{"compound": "trigonal MgCd3SeTe3", "space_group": "P3m1, #156", "method": "AK13", "average electron effective mass [m_e]": 0.26}
{"compound": "trigonal Ba2Al2Se5", "space_group": "P-3m1, #164", "method": "optB88-vdW", "average electron effective mass [m_e]": 0.25}